RuTi3Bi6O18 (P1) | DFT-r2SCAN | D(EF) with spin-orbit interaction 0.16 per eV per atom
Pt3LaP (P4mm) | DFT-r2SCAN | D(EF) with spin-orbit interaction 0.57 per eV per atom | cohesive energy per atom with spin-orbit coupling (SOC) 5.64 eV atom⁻¹